DFT results

- Be4TeSe3 (P-43m): LDA (remark: doubtful: it includes the strain energy of another functional's geometry) energy of mixing from BeTe and BeSe in the F-43m structure 26.02 meV/atom